Computed values

Compound; Symmetry; Theory; Result
Rb3Sb7; No. 160; r2SCAN+rVV10; "unit cell volume (hexagonal axes) 1228 Å³; number of formula units Z 3"
Ta3In2S6; No. 155; PET-MAD-S 1.6 (machine-learned potential); unit cell volume (hexagonal axes, 33 atoms) 708.8 Å³
Rb3RhCl2F4; No. 12; r2SCAN; "unit cell volume 493.9 Å³; number of atoms in the cell 20"
MoMnFeZn; No. 216; MACE-MPA-0 (machine-learned potential); "unit cell volume (Z = 4) 209.2 Å³; volume per atom 13.07 Å³"
In2Ga2Se3Te; No. 156; rev-vdW-DF2; "unit cell volume 460.9 Å³; number of formula units Z 2"
Sc2LaAlO6; No. 146; SevenNet-0 (machine-learned potential); "unit cell volume (hexagonal axes, Z = 3) 368.6 Å³; volume per atom 12.29 Å³"
K4BeSb2; R-3m; HSE06; "unit cell volume (hexagonal axes) 857.6 Å³; number of formula units Z 3"
perovskite KNiF3; -; MACE-MPA-0 (machine-learned potential); "unit cell volume (Z = 1) 67.41 Å³; volume per atom 13.48 Å³"
Ba3RhO5; No. 123; r2SCAN; "unit cell volume 149.6 Å³; number of formula units Z 1"
AlInP2; No. 8; PET-OMAD-S (machine-learned potential); "unit cell volume 364.7 Å³; number of atoms in the cell 16; volume per atom 22.80 Å³"
Li6Se2ClI; P4/mmm; PBE; "unit cell volume 229.6 Å³; number of formula units Z 1; volume per atom 22.96 Å³"
BeCd6Te7; No. 146; r2SCAN-L; unit cell volume (hexagonal axes, 42 atoms) 1398 Å³